Calculated properties

formula & symmetry & case & functional & mean electron mass [m_e] & measured \\
\hline
wurtzite cadmium monosulfide & - & at p = 4 GPa & DFT (PBE) & 0.14 & CdS (P63mc) at ambient pressure: electron mass 0.2 m_e (300 K) \\
Mn$_3$SeS$_2$ & P6$_3$/mmc, No. 194 & - & r2SCAN+rVV10 & 1.09 & - \\
YScIn$_2$N$_4$ & I$\bar{4}$m2, No. 119 & - & DFT (PBEsol) & 0.19 & - \\
TiSiC$_2$ & P$\bar{4}$m2, No. 115 & - & DFT-LDA & 0.49 & - \\